{"compound": "SnPd", "space_group": "P6_3/mmc, #194", "method": "PBEsol+DMFT", "Sommerfeld parameter γ [mJ/(mol K²)]": 2.746}
{"compound": "BaCaGa2Si2", "space_group": "P63/mmc", "method": "r²SCAN", "distance to the convex hull [meV atom⁻¹]": 5, "energy of cohesion [eV per atom]": 3.73, "density of states at the Fermi level [per eV per atom]": 0.37, "bare electronic specific heat coefficient γ [mJ/(mol K²)]": 5.28, "volumetric mass density [g/cm³]": 4.29}
{"compound": "NiKIO6", "space_group": "P312, #149", "method": "r²SCAN", "S_vib(50 K) [J/(mol K)]": 12.6, "S_vib(100 K) [J/(mol K)]": 41.4, "S_vib(200 K) [J/(mol K)]": 103.5, "S_vib(298 K) [J/(mol K)]": 161.1, "S_vib(600 K) [J/(mol K)]": 290.7, "S_vib(1000 K) [J/(mol K)]": 398.7}
{"compound": "Mg2CaPAs", "space_group": "P3m1, #156", "method": "PET-OMAD-S (machine-learned potential)", "lowest zone-center optical phonon frequency (negative if imaginary) [cm^-1]": 133.5, "average linear thermal expansion coefficient at 300 K [×10⁻⁶ K⁻¹]": 14.56, "CTE perpendicular to c at 300 K [×10⁻⁶ K⁻¹]": 11.57, "αc at 300 K [×10⁻⁶ K⁻¹]": 20.55, "heat-capacity-weighted average of the mode Grüneisen parameters at 300 K": 1.337, "isobaric heat capacity Cp at T = 300 K [J/(mol K)]": 116.25}
{"compound": "BaRuSi", "space_group": "P4/nmm", "method": "r²SCAN", "distance to the convex hull [meV atom⁻¹]": 0.0, "energy of cohesion [eV per atom]": 4.96, "density of states at the Fermi level [per eV per atom]": 0.49, "bare electronic specific heat coefficient γ [mJ/(mol K²)]": 3.48, "volumetric mass density [g/cm³]": 4.95}
{"compound": "RbCoOs2O8", "space_group": "C2/m", "method": "r2SCAN+U", "distance to the convex hull [meV atom⁻¹]": 116, "density of states at the Fermi level [per eV per atom]": 0.35, "bare electronic specific heat coefficient γ [mJ/(mol K²)]": 9.8, "volumetric mass density [g/cm³]": 5.46, "ΔEf with SOC [eV per atom]": -1.269}
{"compound": "Fe3CrSc2", "space_group": "P6_3/mmc, #194", "method": "r²SCAN", "distance to the convex hull [meV atom⁻¹]": 85, "energy of cohesion [eV per atom]": 4.29, "density of states at the Fermi level [per eV per atom]": 0.70, "bare electronic specific heat coefficient γ [mJ/(mol K²)]": 9.96, "volumetric mass density [g/cm³]": 5.69}
{"compound": "Sn3Ag3Sc2", "space_group": "Pmmm, #47", "method": "r²SCAN", "distance to the convex hull [meV atom⁻¹]": 57, "energy of cohesion [eV per atom]": 3.62, "density of states at the Fermi level [per eV per atom]": 0.33, "bare electronic specific heat coefficient γ [mJ/(mol K²)]": 6.24, "volumetric mass density [g/cm³]": 7.73, "ΔEf with SOC [eV per atom]": -0.317}
{"compound": "CuPtAsO", "space_group": "P4/nmm, #129", "method": "PBEsol+DMFT", "Sommerfeld parameter γ [mJ/(mol K²)]": 3.064}
{"compound": "CuPt6Mg5", "space_group": "Immm, #71", "method": "r²SCAN", "distance to the convex hull [meV atom⁻¹]": 6, "energy of cohesion [eV per atom]": 4.67, "density of states at the Fermi level [per eV per atom]": 0.27, "bare electronic specific heat coefficient γ [mJ/(mol K²)]": 7.6, "volumetric mass density [g/cm³]": 12.45, "ΔEf with SOC [eV per atom]": -0.760}
{"compound": "tetragonal Ni12P5", "expt.": "density 7.64 g/cm³ (X-ray)", "method": "r²SCAN", "distance to the convex hull [meV atom⁻¹]": 0.0, "energy of cohesion [eV per atom]": 4.77, "density of states at the Fermi level [per eV per atom]": 0.55, "bare electronic specific heat coefficient γ [mJ/(mol K²)]": 21.9, "volumetric mass density [g/cm³]": 7.79}
{"compound": "RuIrO4", "space_group": "Cmmm", "system": "(010) surface, 6.3 Å film", "method": "PBEsol+DMFT", "Sommerfeld parameter γ [mJ/(mol K²)]": 14.454}
{"compound": "GaAgTeSe", "space_group": "I2_12_12_1, #24", "system": "element: Ag", "method": "r2SCAN, harmonic, at constant volume", "harmonic vibrational heat capacity at 298 K calculated with r2SCAN [J/(mol K)]": 96.0}
{"compound": "Ni2YSiP", "space_group": "Fmm2, #42", "method": "PBEsol+DMFT", "Sommerfeld parameter γ [mJ/(mol K²)]": 5.370}
{"compound": "TaV3CN3", "space_group": "P4mm", "method": "PBEsol+DMFT", "Sommerfeld parameter γ [mJ/(mol K²)]": 30.528}
{"compound": "BiZr2Sc", "space_group": "Cmcm, #63", "method": "a learned potential, harmonic, at constant volume, without any electrons' part, on a structure that the potential relaxed and DFT didn't", "constant-volume heat capacity CV at 298 K (MLIP, harmonic approximation) [J/(mol K)]": 95.6}
{"compound": "Fe4CaAs12 skutterudite", "method": "PBEsol, harmonic, at constant volume", "PBEsol harmonic phonon heat capacity CV at 298 K [J/(mol K)]": 393}
{"compound": "anti-rutile Ti2N", "method": "r²SCAN", "S_vib(50 K) [J/(mol K)]": 1.2, "S_vib(100 K) [J/(mol K)]": 8.4, "S_vib(200 K) [J/(mol K)]": 30.9, "S_vib(298 K) [J/(mol K)]": 51.6, "S_vib(600 K) [J/(mol K)]": 96.6, "S_vib(1000 K) [J/(mol K)]": 133.2}
{"compound": "Cr8Ta3Ti", "space_group": "P3m1, #156", "method": "r²SCAN", "distance to the convex hull [meV atom⁻¹]": 71, "energy of cohesion [eV per atom]": 4.64, "density of states at the Fermi level [per eV per atom]": 0.66, "bare electronic specific heat coefficient γ [mJ/(mol K²)]": 18.6, "volumetric mass density [g/cm³]": 10.27, "ΔEf with SOC [eV per atom]": 0.065}
{"compound": "CuTiVS4", "space_group": "Pmma", "method": "r²SCAN", "distance to the convex hull [meV atom⁻¹]": 0.0, "energy of cohesion [eV per atom]": 4.78, "density of states at the Fermi level [per eV per atom]": 0.26, "bare electronic specific heat coefficient γ [mJ/(mol K²)]": 4.27, "volumetric mass density [g/cm³]": 3.94}
{"compound": "NiSrCs2F6", "space_group": "Fm-3m, #225", "method": "a learned potential, quasi-harmonic to first order, at constant pressure, on a structure that the potential relaxed and DFT didn't", "constant-pressure heat capacity at 300 K from a machine-learning potential [J/(mol K)]": 232}
{"compound": "VTi3La2O10", "space_group": "C222, #21", "method": "r2SCAN+U", "distance to the convex hull [meV atom⁻¹]": 68, "density of states at the Fermi level [per eV per atom]": 0.07, "bare electronic specific heat coefficient γ [mJ/(mol K²)]": 2.9, "volumetric mass density [g/cm³]": 5.53}
{"compound": "GaMg4Sr", "space_group": "Cmcm, #63", "method": "r²SCAN", "distance to the convex hull [meV atom⁻¹]": 33, "energy of cohesion [eV per atom]": 2.08, "density of states at the Fermi level [per eV per atom]": 0.50, "bare electronic specific heat coefficient γ [mJ/(mol K²)]": 7.14, "volumetric mass density [g/cm³]": 2.74}
{"compound": "ordered Ta0.6Nb0.4", "space_group": "I4/mmm, #139", "method": "PBEsol+DMFT", "Sommerfeld parameter γ [mJ/(mol K²)]": 3.350}
{"compound": "Al2Ni2PtRu", "space_group": "P4mm, #99", "method": "PBEsol+DMFT", "Sommerfeld parameter γ [mJ/(mol K²)]": 12.024}
{"compound": "CuZrB", "space_group": "Cmcm, #63", "method": "r²SCAN", "distance to the convex hull [meV atom⁻¹]": 37, "energy of cohesion [eV per atom]": 5.84, "density of states at the Fermi level [per eV per atom]": 0.27, "bare electronic specific heat coefficient γ [mJ/(mol K²)]": 1.89, "volumetric mass density [g/cm³]": 7.16}
{"compound": "AlAuNiZr", "space_group": "P6_3mc, #186", "method": "r²SCAN", "distance to the convex hull [meV atom⁻¹]": 35, "energy of cohesion [eV per atom]": 4.97, "density of states at the Fermi level [per eV per atom]": 0.48, "bare electronic specific heat coefficient γ [mJ/(mol K²)]": 4.52, "volumetric mass density [g/cm³]": 9.45, "ΔEf with SOC [eV per atom]": -0.663}
{"compound": "ullmannite-type IrSbS", "method": "r²SCAN", "isochoric heat capacity CV at T = 50 K [J/(mol K)]": 14.4, "isochoric heat capacity CV at T = 100 K [J/(mol K)]": 38.4, "isochoric heat capacity CV at T = 200 K [J/(mol K)]": 60.9, "isochoric heat capacity CV at T = 298 K [J/(mol K)]": 67.8, "isochoric heat capacity CV at T = 600 K [J/(mol K)]": 72.9, "isochoric heat capacity CV at T = 1000 K [J/(mol K)]": 74.1}
{"compound": "Ir3S8", "space_group": "R-3, #148", "method": "PET-OMAD-S (machine-learned potential)", "lowest zone-center optical phonon frequency (negative if imaginary) [cm^-1]": 100.1, "average linear thermal expansion coefficient at 300 K [×10⁻⁶ K⁻¹]": 6.648, "heat-capacity-weighted average of the mode Grüneisen parameters at 300 K": 0.970, "isobaric heat capacity Cp at T = 300 K [J/(mol K)]": 237.7, "entropy at 298.15 K [J/(mol K)]": 259.7}
{"compound": "Ir4SiP", "space_group": "P4/mmm", "method": "r²SCAN", "distance to the convex hull [meV atom⁻¹]": 0.0, "energy of cohesion [eV per atom]": 6.62, "density of states at the Fermi level [per eV per atom]": 0.59, "bare electronic specific heat coefficient γ [mJ/(mol K²)]": 8.34, "volumetric mass density [g/cm³]": 15.85, "ΔEf with SOC [eV per atom]": -0.495}
{"compound": "AuTe2Cl", "space_group": "Cmcm, #63", "method": "r2SCAN+rVV10", "distance to the convex hull [meV atom⁻¹]": 0.0, "energy of cohesion [eV per atom]": 2.88, "density of states at the Fermi level [per eV per atom]": 0.06, "bare electronic specific heat coefficient γ [mJ/(mol K²)]": 0.52, "volumetric mass density [g/cm³]": 7.59, "ΔEf with SOC [eV per atom]": -0.344}
{"compound": "TiVCN", "space_group": "R3m, #160", "system": "P = 5 GPa", "method": "PBEsol+DMFT", "Sommerfeld parameter γ [mJ/(mol K²)]": 4.772}